KRhF$_{6}$ in R$\bar{3}$, at a pressure of 10 GPa
functional: GGA-PBEsol
volume: 11.4 Å³/atom

film of hafnium monosilicide on InGaP$_{2}$(001)
functional: r²SCAN
interface energy: 0.63 J/m²

RbInSiO$_{4}$ in P31c
functional: HSE
calculated least direct gap: 4.66 eV
calculated band gap with spin-orbit coupling: 4.66 eV

HfAu$_{2}$Zn in P4/mmm
functional: r²SCAN
states at the Fermi level per eV per atom of its element (Hf 5d): 0.91
states at the Fermi level per eV per atom of its element (Au 5d): 0.098
states at the Fermi level per eV per atom of its element (Zn 3d): 0.006

LaCu$_{2}$InO$_{4}$ in P$\bar{3}$m1
functional: r²SCAN+D3(BJ)-ATM
volume: 15.9 Å³/atom

MgRuAs in Pnma
functional: r²SCAN
field gradient Vzz (Mg): -1.28 ×10²¹ V/m²
field gradient's asymmetry (Mg): 0.10
quadrupole coupling size (Mg): 6.17 MHz
highest NQR line (Mg): 1.85 MHz
field gradient Vzz (Ru): -2.70 ×10²¹ V/m²
field gradient's asymmetry (Ru): 0.54

Ca$_{2}$CdZnTe$_{2}$Se$_{2}$ in Pmm2
functional: r²SCAN
mean electron mass: 0.22 m_e

CuTl$_{3}$Sb$_{2}$Te$_{2}$ in P$\bar{4}$m2, constrained to the CuIn$_{3}$Sb$_{2}$Te$_{2}$ lattice
functional: HISS
calculated band gap: 0.00 eV

M'-TmTaO$_{4}$
functional: r²SCAN
isochoric specific heat at 298 K: 0.273 J/(g K)

Sr$_{3}$In$_{7}$Ga$_{2}$ in Cmmm
functional: r²SCAN
energy of formation: -0.42 eV/atom

amorphous Pr$_{0.7}$Ga$_{0.3}$O$_{1.5}$/germanium
functional: r²SCAN with hybrid band edges
remark: a learned potential made the glass; this method failed its lab check; 4f levels left out
electron barrier: 2.487 eV
hole barrier: 2.048 eV

Li3Y2USe6 in C2/m
functional: r²SCAN
sizes of spin moments (with spin-orbit coupling, U): 2.49 μB
net spin moment (with spin-orbit coupling): 2.89 μB per formula unit